DFT results

| compound | theory | remark | result |
|---|---|---|---|
| tetragonal AlGaAs$_{2}$(112) [zincblende (110)] covered by tetragonal CuInSe$_{2}$(110), fit 2 | r²SCAN+rVV10 | not checked against measurements | valence band step from AlGaAs$_{2}$ to CuInSe$_{2}$ 0.32 eV; conduction band step from AlGaAs$_{2}$ to CuInSe$_{2}$ -1.04 eV |
| orthorhombic Ag$_{2}$BaSnS$_{4}$(001) covered by tetragonal HgCdTe$_{2}$(100) [zincblende (110)] | r²SCAN+rVV10 with HSE06 band edges | - | valence band step from Ag$_{2}$BaSnS$_{4}$ to HgCdTe$_{2}$ -0.0579 eV; conduction band step from Ag$_{2}$BaSnS$_{4}$ to HgCdTe$_{2}$ -0.946 eV |
| tetragonal KN$_{3}$(001) covered by tetragonal PbTiO$_{3}$(210) | r²SCAN+rVV10 with HSE06 band edges | - | valence band step from KN$_{3}$ to PbTiO$_{3}$ -0.580 eV; conduction band step from KN$_{3}$ to PbTiO$_{3}$ -3.24 eV |
| wurtz-stannite Cu$_{2}$HgSiSe$_{4}$(110) covered by rock-salt TmN(100) | r²SCAN+rVV10 with HSE06 band edges | 4f levels left out | valence band step from Cu$_{2}$HgSiSe$_{4}$ to TmN -0.134 eV; conduction band step from Cu$_{2}$HgSiSe$_{4}$ to TmN -0.239 eV |
| Fd-3m Y2Ti2O7(110) on P-4m2 Ga2AsP(100) [zincblende (110)] | r²SCAN+rVV10 with HSE06 band edges | - | valence band step from Ga$_{2}$AsP to Y$_{2}$Ti$_{2}$O$_{7}$ -3.27 eV; conduction band step from Ga$_{2}$AsP to Y$_{2}$Ti$_{2}$O$_{7}$ -0.52 eV |
| Fd-3m Si(110) on P3121 BeF2(10-11) | r²SCAN+rVV10 with HSE06 band edges | - | valence band step from BeF$_{2}$ to Si 6.73 eV; conduction band step from BeF$_{2}$ to Si -3.22 eV |
| cubic BaF$_{2}$(111) covered by trigonal BaMg$_{2}$As$_{2}$(0001) | r²SCAN+rVV10 with HSE06 band edges | - | valence band step from BaF$_{2}$ to BaMg$_{2}$As$_{2}$ 6.30 eV; conduction band step from BaF$_{2}$ to BaMg$_{2}$As$_{2}$ -0.964 eV |
| rhombohedral MgPSe$_{3}$(0001) covered by trigonal MgCl$_{2}$(0001) | r²SCAN+rVV10 with HSE06 band edges | - | valence band step from MgPSe$_{3}$ to MgCl$_{2}$ -2.38 eV; conduction band step from MgPSe$_{3}$ to MgCl$_{2}$ 1.62 eV |
| R-3m Ba3As2O8(0001) on P63mc GaN(11-20) | r²SCAN+rVV10 with HSE06 band edges | - | valence band step from GaN to Ba$_{3}$As$_{2}$O$_{8}$ -2.02 eV; conduction band step from GaN to Ba$_{3}$As$_{2}$O$_{8}$ 1.05 eV |
| chalcopyrite AgAlTe$_{2}$(101) covered by cubic AlAs(110) | r²SCAN+rVV10 with HSE06 band edges | - | valence band step from AgAlTe$_{2}$ to AlAs -0.0356 eV; conduction band step from AgAlTe$_{2}$ to AlAs -0.0178 eV |
| hexagonal WSe$_{2}$(0001) covered by cubic BeSe(110), fit 2 | r²SCAN+rVV10 with HSE06 band edges | - | valence band step from WSe$_{2}$ to BeSe -1.34 eV; conduction band step from WSe$_{2}$ to BeSe 0.583 eV |
| tetragonal WO$_{3}$(001) covered by orthorhombic CoAsS(010) | r²SCAN+rVV10 with HSE06 band edges | - | valence band step from WO$_{3}$ to CoAsS 1.76 eV; conduction band step from WO$_{3}$ to CoAsS 1.88 eV |
| R-3 ZnPtF6(01-12) on I4122 CdAs2(100) | r²SCAN+rVV10 with HSE06 band edges | - | valence band step from CdAs$_{2}$ to ZnPtF$_{6}$ -3.63 eV; conduction band step from CdAs$_{2}$ to ZnPtF$_{6}$ -0.27 eV |
| P42/mnm NiF2(100) on Fm-3m CdO(100) | r²SCAN+rVV10 with HSE06 band edges | - | valence band step from CdO to NiF$_{2}$ -1.90 eV; conduction band step from CdO to NiF$_{2}$ 3.21 eV |
| R3m BaTiO3(11-20) on R-3m Ca2PI(10-14) | r²SCAN+rVV10 with HSE06 band edges | - | valence band step from Ca$_{2}$PI to BaTiO$_{3}$ -2.39 eV; conduction band step from Ca$_{2}$PI to BaTiO$_{3}$ -1.05 eV |
| Pa-3 PtP2(100) on P63/mmc MoSe2(0001) | r²SCAN+rVV10 with HSE06 band edges | - | valence band step from MoSe$_{2}$ to PtP$_{2}$ -0.538 eV; conduction band step from MoSe$_{2}$ to PtP$_{2}$ -0.182 eV |
| Imm2 SrSi6N8(100) on R-3c Fe2O3(10-11) | r²SCAN+rVV10 with HSE06 band edges | - | valence band step from Fe$_{2}$O$_{3}$ to SrSi$_{6}$N$_{8}$ 0.739 eV; conduction band step from Fe$_{2}$O$_{3}$ to SrSi$_{6}$N$_{8}$ 1.74 eV |
| cubic Si(110) covered by antiperovskite Sr$_{3}$BiN(110) | r²SCAN+rVV10 with HSE06 band edges | - | valence band step from Si to Sr$_{3}$BiN 0.396 eV; conduction band step from Si to Sr$_{3}$BiN 0.00473 eV |
| tetragonal Zr$_{3}$GeO$_{8}$(103) covered by hexagonal Na$_{3}$As(10-10) | r²SCAN+rVV10 with HSE06 band edges | - | valence band step from Zr$_{3}$GeO$_{8}$ to Na$_{3}$As 3.43 eV; conduction band step from Zr$_{3}$GeO$_{8}$ to Na$_{3}$As -1.57 eV |